{"formula": "tetragonal Rb3TeF8", "sg": "#121", "xc": "DFT (r2SCAN)", "magnetization M [μ_B/atom]": 0.00}
{"formula": "Be2PoTe", "sg": "I-42d", "xc": "HSE06+D3", "magnetization M [μ_B/atom]": 0.00}
{"formula": "rhombohedral NaFe3Pd2O9", "sg": "#167", "xc": "r2SCAN+U", "magnetization M [μ_B/atom]": 0.00}
{"formula": "orthorhombic PdCrO4", "sg": "#65", "case": "parallel spin configuration", "xc": "DFT (LDA)", "magnetization M [μ_B/atom]": 0.21}
{"formula": "orthorhombic VOF2", "sg": "#51", "xc": "r2SCAN+U+rVV10", "magnetization M [μ_B/atom]": 0.00}
{"formula": "monoclinic LiTl2Cr3F12", "sg": "#5", "xc": "r2SCAN+U", "magnetization M [μ_B/atom]": 0.00}
{"formula": "CoInTeO5", "sg": "Pc", "xc": "r2SCAN+U+rVV10", "remark": "the magnetic order is undecided", "magnetization M [μ_B/atom]": 0.00}
{"formula": "W2CrAl", "sg": "Immm", "xc": "DFT (r2SCAN)", "magnetization M [μ_B/atom]": 0.00}